Simulation summary

## ZrSeS (P3m1)
GGA-PBE results
volume of the unit cell: 83.37 Å³
number of atoms in the cell: 3
volume per atom: 27.79 Å³

## As<sub>3</sub>P (R-3m)
DFT-LDA results
volume of the conventional unit cell (hexagonal axes, Z = 6): 464.7 Å³

## SiGe (R3m)
SevenNet-0 (machine-learned potential) results
unit-cell volume (hexagonal axes): 659.3 Å³
number of formula units Z: 15

## trirutile cobalt tantalate
MACE-MPA-0 (machine-learned potential) results
unit cell volume (18 atoms): 212.8 Å³
volume per atom: 11.82 Å³

## D022 VPt3 (I4/mmm)
GGA-PBE results
volume of the conventional unit cell (Z = 2): 119.8 Å³
volume per atom: 14.97 Å³

## Fe<sub>2</sub>PtGa (F-43m)
r2SCAN meta-GGA results
cell volume V: 212.2 Å³
number of atoms in the cell: 16

## K<sub>2</sub>H<sub>7</sub>F<sub>9</sub> (P1)
r2SCAN+rVV10 results
cell volume V (Z = 1): 231.8 Å³

## Pd<sub>2</sub>Fe<sub>7</sub> (P-31m)
GGA-PBEsol results
remark: doubtful: the cells may be in different spin or electronic states, so their differences needn't come from the stated change
unit cell volume: 110.8 Å³
number of formula units Z: 1

## Fe<sub>3</sub>Ru<sub>5</sub>Co<sub>2</sub>Ni<sub>4</sub> (Amm2)
GGA-PBEsol results
remark: doubtful
unit cell volume (28 atoms): 323.0 Å³

## diamond-cubic germanium (Fd-3m)
GGA-PBE results
cell volume V (8 atoms): 191.8 Å³

## Hf2V2Si3Ge (Pm)
PET-MAD-S 1.6 (machine-learned potential) results
cell volume (8 atoms): 122.5 Å³

## Pb<sub>2</sub>AlNbO<sub>6</sub> (Fm-3m)
r2SCAN+rVV10+SOC results
cell volume (Z = 4): 478.8 Å³